First-principles data

PBEsol run on BSb (space group No. 216) finished: unit cell volume = 142.7 Å³, number of formula units Z = 4, volume per atom = 17.84 Å³
HSE06+D3 run on ZrSe2I2 (space group C2/m) finished: cell volume = 669.0 Å³, number of atoms in the cell = 20
LDA run on CuRhMg4 (space group No. 123) finished: volume of the unit cell (Z = 1) = 98.29 Å³
r2SCAN run on La2Ir5B4 (space group Fmmm) finished: conventional cell volume = 637.1 Å³, number of atoms in the cell = 44, volume per atom = 14.48 Å³
PET-OMat-S (machine-learned potential) run on PbAg (space group No. 221) finished: conventional cell volume (2 atoms) = 49.01 Å³
r2SCAN run on PtIr3Sc3PaSb3Te (space group No. 160) finished: unit cell volume (hexagonal axes, 36 atoms) = 790.9 Å³
PBEsol run on CoNiRuTa (space group No. 47) finished: cell volume = 50.55 Å³, number of formula units Z = 1
PBEsol run on Sn2HgMgAs4 (space group No. 82) finished: volume of the conventional unit cell (16 atoms) = 445.9 Å³
r2SCAN+rVV10 run on SmNaSe2 (space group No. 166) finished: cell volume (hexagonal axes) = 313.6 Å³, number of formula units Z = 3
r2SCAN+U run on VRb2O3 (space group No. 63) finished: cell volume V = 408.7 Å³, number of atoms in the cell = 24
PBEsol run on CuScSi2O6 (space group R32) finished: cell volume (hexagonal axes) = 255.7 Å³, number of formula units Z = 3
PBEsol run on WTl3O3F3 (space group No. 146) finished: unit-cell volume (hexagonal axes) = 547.9 Å³, number of formula units Z = 3